First-principles data

rev-vdW-DF2 gives HfPtSnTe6 (P3m1, No. 156) (at 3 GPa) a volume of 27 A^3/atom.
r2SCAN+SOC gives Ni2Pd2Pt5 (C2/m) a spin-only magnetisation of 0.34 T.
DFT-HSE06 predicts that the (0 1 0) surface of MgNb3O8 (Cm, No. 8) (outermost layer a half-occupied layer of MgNb3O8, subsurface MgNb3O8, from the bulk band edges) has a surface electron affinity χ of 3.4 eV.
DFT-r2SCAN predicts that Ag2O5Te (Cc, No. 9) has a Bader volume averaged over Ag sites of 17.6 Å³, a Bader volume averaged over Te sites of 8.7 Å³ and a Bader volume averaged over O sites of 12.9 Å³.
DFT-r2SCAN predicts that GeSbZr2 (R-3m, No. 166) has a product of resistivity and electron mean free path along the least favourable axis of 36.4 ×10⁻¹⁶ Ω m².
AM05 predicts that GaMn3N (P4/mmm, No. 123) (remark: not the ground state) has a net magnetization of 0.0 μB/atom.
DFT-r2SCAN predicts that Ca2GaZn2 (Immm, No. 71) has a reflectance (λ = 450 nm) of 59 %, a reflectance (λ = 550 nm) of 68 %, a reflectance (λ = 633 nm) of 66 % and a reflectance (λ = 650 nm) of 66 %.
DFT-r2SCAN gives the (010) surface of Ca2ErTaO6 (Pc) (against: GaAs) (remark: 4f levels left out) a surface semi-local DFT ionization potential (IP) of 6.47 eV and a surface EA (semi-local DFT) of 1.46 eV.